AM05 run on TaCo2B2 (space group I4/mmm) finished: volume of the unit cell (Z = 2) = 93.53 Å³
revPBE run on CaC2-type barium acetylide finished: volume of the unit cell = 144.2 Å³, number of atoms in the cell = 6
optB88-vdW run on fcc cobalt finished: volume of the conventional unit cell (4 atoms) = 43.13 Å³
r²SCAN run on Ti2V2SiGe (space group I4mm) finished: cell volume V = 176.5 Å³, number of atoms in the cell = 12
r²SCAN run on V3CrC (space group C2/m) finished: volume of the unit cell = 231.8 Å³, number of formula units Z = 4
r²SCAN run on quadruple perovskite NaMn₇O₁₂ (space group Im3̄) finished: volume of the conventional unit cell (Z = 2) = 388.0 Å³
PET-MAD-S 1.6 (machine-learned potential) run on Cu3NbS4 (space group I-42m) finished: unit cell volume (16 atoms) = 298.3 Å³
r²SCAN run on LaLuZrGa₂ (space group F222) finished: cell volume V (20 atoms) = 497.8 Å³, volume per atom = 24.89 Å³
r²SCAN run on Mg₅MnSe₆ (space group C2/m) finished: unit cell volume (Z = 2) = 490.8 Å³
SevenNet-l3i5 (machine-learned potential) run on Al₄PAs₃ (space group Cm) finished: volume of the conventional unit cell = 363.7 Å³, number of formula units Z = 2, volume per atom = 22.73 Å³
r²SCAN+U run on GaVO₃ (space group C2/m) finished: volume of the conventional unit cell = 839.2 Å³, number of atoms in the cell = 80
AM05 run on TiS (space group P63/mmc) finished: unit-cell volume (4 atoms) = 56.86 Å³
EAM (force field) run on Pd2Fe3 (space group I4/mmm) finished: volume of the unit cell (10 atoms) = 127.5 Å³, volume per atom = 12.75 Å³
r²SCAN+rVV10 run on potassium ozonide (KO₃) (space group I4/mcm) finished: cell volume (Z = 8) = 506.9 Å³
PET-OMat-S (machine-learned potential) run on TiCuGa (space group P6̄2m) finished: unit cell volume = 132.9 Å³, number of formula units Z = 3
r²SCAN run on Tc₂OsC (space group P3̄m1) finished: unit cell volume = 95.60 Å³, number of atoms in the cell = 8, volume per atom = 11.95 Å³
optB88-vdW run on CrIrTe (space group Cmcm) finished: volume of the conventional unit cell = 249.6 Å³, number of atoms in the cell = 12
WC run on PbCdS₂ (space group R3̄m) finished: volume of the conventional unit cell (hexagonal axes, 12 atoms) = 274.6 Å³
r²SCAN run on SnGe5Si2 (space group Pmm2) finished: unit-cell volume = 187.6 Å³, number of formula units Z = 1
PET-OMAD-S (machine-learned potential) run on Mg₂HgO₃ (space group I4/mmm) finished: cell volume V = 137.2 Å³, number of atoms in the cell = 12
PET-MAD-S 1.6 (machine-learned potential) run on Ag₂SbGaTe₄ (space group Aem2) finished: volume of the conventional unit cell (32 atoms) = 1092 Å³
r²SCAN+D3(BJ) run on rock-salt mercuric sulfide (space group Fm3̄m) finished: unit cell volume (Z = 4) = 166.3 Å³, volume per atom = 20.78 Å³
PET-OMAD-S (machine-learned potential) run on Hg2Zn3S4Se (space group Imm2) finished: conventional cell volume (20 atoms) = 441.5 Å³, volume per atom = 22.07 Å³
MACE-MPA-0+D3(BJ) (machine-learned potential) run on aluminium tantalate (AlTaO₄) (space group C2/m) finished: conventional cell volume (Z = 4) = 288.2 Å³
r²SCAN run on Pb₄SSe₂Te (space group R3m) finished: unit cell volume (hexagonal axes) = 719.7 Å³, number of formula units Z = 3
GGA-PBEsol run on Sc₅Mn₄Cu (space group P4/mmm) finished: unit-cell volume (10 atoms) = 160.6 Å³
HSEsol run on BeZn₂Te₃ (space group P3m1) finished: unit cell volume (Z = 1) = 155.5 Å³
MACE-MPA-0 (machine-learned potential) run on chalcopyrite AgGaSe2 (space group I-42d) finished: volume of the conventional unit cell (16 atoms) = 413.6 Å³
PET-OMAD-S (machine-learned potential) run on hafnium phosphide (HfP) (space group Fm3̄m) finished: volume of the unit cell = 139.3 Å³, number of formula units Z = 4, volume per atom = 17.41 Å³
DFT-LDA run on TiSi₇C₈ (space group P3m1) finished: unit cell volume = 167.7 Å³, number of formula units Z = 1
r²SCAN+rVV10 run on VBi (space group Pmma) finished: unit-cell volume = 183.4 Å³, number of formula units Z = 4
r²SCANh run on Zr₈PoO₈Se₇ (space group R3) finished: unit cell volume (hexagonal axes, 72 atoms) = 1218 Å³